First-principles data

PBEsol run on KBe2BO3F2 [R-3c, rhombohedral] finished: conventional cell volume (hexagonal axes, Z = 6) = 639.7 Å³, volume per atom = 11.85 Å³
rMS-RPBEl run on CaLaNi [I4mm, tetragonal] finished: conventional cell volume = 170.5 Å³, number of formula units Z = 2
PBEsol run on K2TaCl6 [Fm-3m] finished: conventional cell volume (Z = 4) = 925.6 Å³
PET-OMAD-S (machine-learned potential) run on HfNb7N8 [Cmmm, orthorhombic] finished: conventional cell volume = 339.7 Å³, number of atoms in the cell = 32, volume per atom = 10.61 Å³